formula; space group; theory; result
tetragonal Y-Ti-Pt-Ga compound Y2TiPt3Ga4; P-4m2; r2SCAN; incompressibility 127 GPa
orthorhombic NaZr2Cl6F2; Immm; HSE06; theoretical E_g (direct) 1.65 eV
Pt4BiP; C2/m; r2SCAN; "interband imaginary permittivity ε″ at 0.5 eV 67; interband imaginary permittivity ε″ at 0.75 eV 43; interband imaginary permittivity ε″ at 1 eV 39; interband imaginary permittivity ε″ at 1.25 eV 37; interband imaginary permittivity ε″ at 1.5 eV 32; interband imaginary permittivity ε″ at 2 eV 22"
tetragonal BaS2 (barium disulfide); I4/mcm; r²SCAN+rVV10; "electron effective mass m_n* (density of states) 1.6 m_0; effective DOS N_c (T = 300 K) 5e+19 cm^-3; E_CB2 − E_CB1 0.27 eV; hole effective mass 0.63 m_0; DOS effective mass m*_DOS (holes) 0.81 m_0; effective density of states at the valence band edge at 300 K 1.8e+19 cm^-3"